r2SCAN+rVV10 run on PdBa4 (space group P2/m) finished: magnetic moment per formula unit = 0.3 μB
r²SCAN run on Au3AgPd4 (space group I4/mmm) finished: magnetic moment = 0.00 μB/formula unit
r²SCAN run on PtRuFe (space group I4mm) (remark: not the ground state; doubtful) finished: total magnetic moment per formula unit = 2.35 μB
r²SCAN run on TiCuNaS3 (space group Pnma) finished: total spin moment = 0.00 μB per formula unit